First-principles data

| Compound | Symmetry | Theory | Remark | Magnetic moment [μB per formula unit] |
|---|---|---|---|---|
| Mg₆FeCoC₈ | P1̄ | GGA-PBEsol | another spin order may be lower | 1.01 |
| Gd2BiO2 | I4/mmm | r²SCAN | - | 0.00 |
| Sr₂₃ZnZr₄O₃₂ | Cm | r²SCAN | - | 0.00 |
| MgTi4C3N2 | C2/m | r²SCAN | - | 0.00 |